Computed values

cesium tellurium iodide (Cs$_{2}$TeI$_{6}$) (space group Fm$\bar{3}$m, no. 225) / DFT (PBEsol) / cell volume 1564 Å³ / number of atoms in the cell 36
NaBa$_{2}$Sb (space group Fm$\bar{3}$m, no. 225) / r2SCAN+rVV10 / volume of the unit cell 612.3 Å³ / number of formula units Z 4
orthorhombic NaAcPb2S4 (space group Cccm, #66) / DFT (PBEsol) / unit cell volume 833.4 Å³ / number of atoms in the cell 32
In$_{6}$TeO$_{12}$ (space group R$\bar{3}$, no. 148) / PET-OMAD-S (machine-learned potential) / conventional cell volume (hexagonal axes) 712.6 Å³ / number of atoms in the cell 57
ZrPd$_{5}$In (space group P4/mmm, no. 123) / SG4 / unit-cell volume 119.1 Å³ / number of formula units Z 1 / volume per atom 17.01 Å³
K2AlInTe4 (space group I-42m) / DFT (PBEsol) / volume of the unit cell 517.4 Å³ / number of atoms in the cell 16
SiO$_{2}$N (space group I4$_{1}$/amd, no. 141) / r2SCAN meta-GGA / cell volume V (64 atoms) 989.4 Å³ / volume per atom 15.46 Å³
VMo3N4 (space group P-6m2) / PET-OMat-S (machine-learned potential) / conventional cell volume 77.75 Å³ / number of formula units Z 1